## indium gallium zinc oxide InGaZnO4 [P2/m], Zn on the Ga site (Zn_Ga), ordered alloy structure
HSE06 results
magnetic moment (q = +1): 2 μ_B
magnetic moment (q = 0): 1 μ_B
magnetic moment (q = -1): 0 μ_B

## yttrium tin selenide Y6SnSe5 [C2/m]
r2SCAN+rVV10 results
color coordinate L*: 59
CIELAB a*: -4
yellowness (b*): -6
CIE 1976 a,b chroma: 7

## Mg3VO4 [P63/mmc]
r2SCAN results
bulk modulus: 173 GPa

## VNiPt2 intermetallic [Pmmn]
r2SCAN results
reflectance at a wavelength of 450 nm: 71 %
reflectance at a wavelength of 550 nm: 70 %
reflectance at a wavelength of 633 nm: 70 %
reflectance at a wavelength of 650 nm: 69 %